DFT results

crystal, case, theory, remark, binding energy of the two layers [J/m²]
S1 Se1 V1, "2D sheet, parallel bilayer, Se-on-S stacking", PBE+D3(BJ), doubtful, 0.441
BiSbTe3, "sheet, two layers, parallel, Te over a deeper Te", PBE+D3(BJ), -, 0.474
Ga1 In1 Te2, "2D sheet, 2L, θ = 180°, Te atop In", PBEsol+D3, -, 0.336
Al1 Cd1 In1 S4, "2D sheet, bilayer, parallel stacking, S over S", PBE+D3(BJ), -, 0.172